Calculated properties

Task: estimate the GGA-PBE result for ordered MnTe$_{0.75}$S$_{0.25}$ (space group #160).
Answer: cell volume V (hexagonal axes) 678.5 Å³ and number of atoms in the cell 24

Task: estimate the r2SCAN+rVV10 result for orthorhombic Bi$_2$Se$_3$.
Answer: unit-cell volume 602.0 Å³ and number of formula units Z 4

Task: estimate the r²SCAN result for L12 Pt$_3$Ni.
Answer: unit-cell volume 57.17 Å³ and number of formula units Z 1

Task: estimate the r2SCAN+U+rVV10 result for MnCl$_2$ (space group #227).
Answer: cell volume 1115 Å³ and number of atoms in the cell 48

Q: What does revPBE give for AlBN$_2$ (space group #115)?
A: The conventional cell volume is 32.89 Å³ and the number of atoms in the cell is 4.

Q: What does r²SCAN give for SnGeO$_3$ (space group #163)?
A: The unit cell volume (Z = 4) is 308.8 Å³ and the volume per atom is 15.44 Å³.

Task: estimate the r2SCAN+D4 result for Sb$_2$S$_3$ (space group #166).
Answer: conventional cell volume (hexagonal axes) 367.7 Å³ and number of formula units Z 3

Q: What does RPBE give for Mg$_2$Cd$_2$Zn$_3$O$_7$ (space group #160)?
A: The unit-cell volume (hexagonal axes) is 586.6 Å³ and the number of formula units Z is 3.

Q: What does GGA-PBEsol give for InAlSb2 (space group P3m1)?
A: The volume of the unit cell is 127.4 Å³ and the number of formula units Z is 1.

Q: What does r²SCAN give for Ti$_3$W$_2$C$_5$ (space group #166)?
A: The cell volume V (hexagonal axes, 30 atoms) is 303.3 Å³ and the volume per atom is 10.11 Å³.

Task: estimate the CHGNet 0.3.0 (machine-learned potential) result for rock salt ZnO (space group #225).
Answer: unit cell volume 81.23 Å³ and number of atoms in the cell 8

Task: estimate the PET-OMAD-S (machine-learned potential) result for CsTlCl$_3$ (space group #225).
Answer: unit cell volume (40 atoms) 1343 Å³

Q: What does PBE+U give for KLaV2O7 (space group P4/mmm)?
A: The volume of the unit cell (Z = 1) is 149.6 Å³ and the volume per atom is 13.60 Å³.

Task: estimate the r²SCAN result for CrRh9Ir2 (space group P4/mmm).
Answer: conventional cell volume (12 atoms) 164.9 Å³

Q: What does HSE06 give for Ga$_3$Al$_4$As$_6$Sb (space group #44)?
A: The cell volume V (Z = 2) is 664.2 Å³ and the volume per atom is 23.72 Å³.

Task: estimate the GGA-PBEsol result for NaAlSe$_2$ (space group #164).
Answer: unit-cell volume (4 atoms) 83.31 Å³

Q: What does MS-PBEl give for zinc blende CaAs?
A: The cell volume is 316.5 Å³ and the number of atoms in the cell is 8.

Task: estimate the vdW-DF-cx result for CdSb (space group Pbca).
Answer: cell volume V 466.2 Å³, number of formula units Z 8 and volume per atom 29.14 Å³

Task: estimate the HSE06 result for Zn$_2$SO (space group #26).
Answer: unit cell volume 124.2 Å³ and number of atoms in the cell 8

Task: estimate the PET-OMat-S (machine-learned potential) result for K$_3$Na$_3$Li$_6$As$_4$ (space group #8).
Answer: unit cell volume (32 atoms) 879.8 Å³

Q: What does MS2 give for Ca$_3$Ag$_3$AsP$_2$ (space group #174)?
A: The unit-cell volume (Z = 1) is 182.5 Å³.

Task: estimate the SevenNet-l3i5 (machine-learned potential) result for B3 HfN.
Answer: unit cell volume 118.3 Å³, number of formula units Z 4 and volume per atom 14.79 Å³

Task: estimate the r2SCAN+rVV10 result for SnMoS$_4$ (space group #8).
Answer: unit cell volume (12 atoms) 246.5 Å³ and volume per atom 20.54 Å³

Q: What does r²SCAN give for Rh3Pt4Zn2 (space group C2/m)?
A: The volume of the unit cell is 258.1 Å³ and the number of atoms in the cell is 18.

Task: estimate the PET-OMat-S (machine-learned potential) result for NiSi (space group #59).
Answer: unit-cell volume 46.26 Å³ and number of formula units Z 2

Task: estimate the r2SCAN+D3(BJ) result for CdI2-type SiS2 (space group P-3m1).
Answer: conventional cell volume (Z = 1) 54.15 Å³

Task: estimate the PET-OMat-S (machine-learned potential) result for TiPt$_2$O$_6$ (space group #162).
Answer: cell volume V (9 atoms) 97.75 Å³

Task: estimate the r²SCAN result for TiWO$_4$ (space group #4).
Answer: volume of the conventional unit cell 130.1 Å³ and number of atoms in the cell 12

Q: What does r2SCAN+rVV10 give for PdN$_4$H$_{12}$I$_8$ (space group #11)?
A: The unit cell volume (Z = 2) is 985.0 Å³ and the volume per atom is 19.70 Å³.

Q: What does r2SCAN+SOC give for La$_2$Y$_3$ (space group #166)?
A: The cell volume V (hexagonal axes) is 519.2 Å³ and the number of formula units Z is 3.

Task: estimate the HSEsol result for CoPt$_5$Fe$_2$ (space group #139).
Answer: unit cell volume (Z = 2) 224.5 Å³

Task: estimate the vdW-DF3-opt1 result for SbAlF6 (space group R-3).
Answer: unit-cell volume (hexagonal axes) 313.2 Å³ and number of atoms in the cell 24